Computed values

1. Cs3Tm(PO4)2 (P-3m1): r2SCAN shifted to the HSE06 gap refractive index at 589 nm (across c) 1.70, refractive index at 589 nm (along c) 1.68